DFT results

tetragonal BaSrCa$_4$P$_2$Sb$_2$ (I4mm, No. 107) / r²SCAN / unit cell volume (20 atoms): 737.9 Å³
rhombohedral CaNiF$_6$ (R$\bar{3}$, No. 148) / HSE06 / unit cell volume (hexagonal axes): 326.1 Å³ / number of atoms in the cell: 24
orthorhombic YNiC$_2$ (Amm2, No. 38) / PET-OMat-S (machine-learned potential) / unit cell volume (8 atoms): 97.49 Å³
tetragonal Lu$_2$MnIr$_4$As$_3$ (P$\bar{4}$m2, No. 115) / PBEsol (remark: not the ground state) / unit cell volume (10 atoms): 167.8 Å³
tetragonal MgPbSe$_2$ (I$\bar{4}$2d, No. 122) / HSE06 / unit cell volume: 520.2 Å³ / number of atoms in the cell: 16
triclinic Ca$_7$ZnGe$_{16}$O$_{40}$ (P1, No. 1) / HSE06 / unit cell volume (64 atoms): 722.6 Å³
trigonal W$_2$C (P$\bar{3}$1m, No. 162) / PBEsol / unit cell volume: 111.3 Å³ / number of atoms in the cell: 9
rhombohedral SnGe$_4$SSe$_4$ (R3m, No. 160) / PBEsol / unit cell volume (hexagonal axes, 30 atoms): 667.6 Å³
Hg2Be2S3Se (P3m1) / PBE / unit cell volume: 168.2 Å³ / number of atoms in the cell: 8
MoCl3 (R-3) / r2SCAN+rVV10 / unit cell volume (hexagonal axes): 553.7 Å³ / number of formula units Z: 6
rhombohedral TiFe$_5$Si$_2$ (R$\bar{3}$m, No. 166) / r2SCAN+rVV10 / unit cell volume (hexagonal axes): 261.6 Å³ / number of atoms in the cell: 24
tetragonal Ti$_4$H$_9$ (I4/mmm, No. 139) / r²SCAN / unit cell volume: 172.4 Å³ / number of atoms in the cell: 26 / volume per atom: 6.630 Å³
triclinic Cs$_3$Fe$_3$Ru$_2$O$_{12}$ (P1, No. 1) / r2SCAN+U / unit cell volume (Z = 1): 328.4 Å³
orthorhombic AgCO$_2$N$_3$ (Pbcm, No. 57) / r²SCAN / unit cell volume (28 atoms): 386.7 Å³ / volume per atom: 13.81 Å³
tetragonal YFe$_4$B$_4$ (P4$_2$/n, No. 86) / r²SCAN / unit cell volume: 189.2 Å³ / number of atoms in the cell: 18
Tl2SiF6 (Fm-3m) / SevenNet-0 (machine-learned potential) / unit cell volume (36 atoms): 649.6 Å³
orthorhombic Cr$_3$Fe$_3$Ga$_2$ (Amm2, No. 38) / SevenNet-l3i5 (machine-learned potential) (remark: doubtful: it relaxed to a cell whose proportions differ from the given one's by over 8%) / unit cell volume (16 atoms): 192.4 Å³ / volume per atom: 12.02 Å³
cubic Cs$_2$NaIrO$_6$ (Fm$\bar{3}$m, No. 225) / r²SCAN / unit cell volume (40 atoms): 652.4 Å³
monoclinic CdMg$_2$S$_2$O (Cm, No. 8) / r²SCAN / unit cell volume (24 atoms): 464.8 Å³ / volume per atom: 19.36 Å³
tetragonal Hf$_7$Mo (P4/mmm, No. 123) / LDA / unit cell volume (8 atoms): 159.6 Å³ / volume per atom: 19.95 Å³
tetragonal BaAg$_3$P (I4/mmm, No. 139) / r²SCAN / unit cell volume (Z = 4): 448.0 Å³
rhombohedral In$_2$PAs (R3m, No. 160) / r²SCAN / unit cell volume (hexagonal axes, 12 atoms): 323.7 Å³ / volume per atom: 26.97 Å³
monoclinic KTlAg$_2$S$_2$ (Pm, No. 6) / r2SCAN+rVV10 / unit cell volume: 152.5 Å³ / number of formula units Z: 1
monoclinic RbAuSe$_2$ (P2/m, No. 10) / r2SCAN+rVV10 / unit cell volume (Z = 3): 352.1 Å³
monoclinic Cu$_3$Ge$_2$Nb$_2$O$_{12}$ (C2/m, No. 12) / r2SCAN+U / unit cell volume (38 atoms): 397.5 Å³ / volume per atom: 10.46 Å³
orthorhombic Mn$_3$In$_2$Al$_4$Te$_7$Se$_5$ (Pmm2, No. 25) / r2SCAN+rVV10 / unit cell volume: 623.7 Å³ / number of atoms in the cell: 21 / volume per atom: 29.70 Å³
tetragonal Ca$_6$SnSiO$_2$ (P4/mmm, No. 123) / r²SCAN / unit cell volume: 216.7 Å³ / number of formula units Z: 1 / volume per atom: 21.67 Å³
tetragonal TiNi$_5$Al$_4$ (P4/mmm, No. 123) / vdW-DF3-opt2 / unit cell volume (10 atoms): 121.5 Å³
monoclinic Re$_2$RuZn$_2$P$_3$ (P2/m, No. 10) / r2SCAN+rVV10 / unit cell volume (Z = 8): 895.4 Å³
monoclinic TiWNi$_2$Si$_2$ (P2$_1$/m, No. 11) / PBEsol / unit cell volume: 151.2 Å³ / number of formula units Z: 2 / volume per atom: 12.60 Å³
tetragonal CoFeCrO$_4$ (P4$_1$, No. 76) / r2SCAN+U / unit cell volume: 291.5 Å³ / number of atoms in the cell: 28 / volume per atom: 10.41 Å³
rhombohedral YAlCO (R$\bar{3}$m, No. 166) / PBEsol / unit cell volume (hexagonal axes): 316.3 Å³ / number of formula units Z: 6